Simulation summary

YCu<sub>2</sub>P<sub>2</sub> [#164] was studied in r²SCAN, where its volume of the conventional unit cell equals 84.10 Å³, its number of formula units Z equals 1 and its volume per atom equals 16.82 Å³.